Calculated properties

Al in place of Si at the interface of NiSi2(111) on Si(111), type B, 1.95×10¹⁴ per cm² by r²SCAN (remark: an idealized interface; this method failed its lab check) -> energy of the substitutional solute deep inside the Si region, relative to the primary interface site 1.51 eV, E(Si site, 6th atomic layer of Si) − E(main interface site) 1.51 eV, energy difference ΔE (substitutional site in the 3rd Si atomic plane minus main interfacial site) 1.47 eV, total energy with the impurity replacing Si in the first atomic layer of Si minus that with it at the main interface site 1.37 eV, relative energy when substituting for Si in the first NiSi2 atomic layer (main interface site = 0) 0.51 eV, energy to move the dopant from the main interface site to the Si site in the third atomic layer of NiSi2 0.00 eV